| crystal | symmetry | method | magnetic moment [μB per formula unit] |
|---|---|---|---|
| HfCo4Si2 | P42/mnm | r2SCAN meta-GGA | 5.47 |